Computed values

According to r²SCAN+rVV10, Ga$_{6}$GeSe$_{9}$Sn$_{2}$ (space group P31m) has a cell volume (Z = 1) of 477.0 Å³.